First-principles data

compound, symmetry, method, result
ScSn2O3F, Cm, DFT (r2SCAN), density 4.82 g/cm^3; energy relative to the most stable decomposition products 130 meV per atom; E_coh 5.27 eV atom⁻¹
CaMo3P, P-3m1, DFT (r2SCAN), density 6.26 g/cm^3; energy relative to the most stable decomposition products 104 meV per atom; E_coh 4.91 eV atom⁻¹; DOS at the Fermi level 0.28 per eV per atom
Hf2Ge, I4/mcm, DFT (r2SCAN), density 12.39 g/cm^3; E_coh 6.25 eV atom⁻¹; DOS at the Fermi level 0.367 per eV per atom
Pt3Pb2S2, R-3m, DFT (r2SCAN), density 11.54 g/cm^3; energy relative to the most stable decomposition products 54 meV per atom; DOS at the Fermi level 0.10 per eV per atom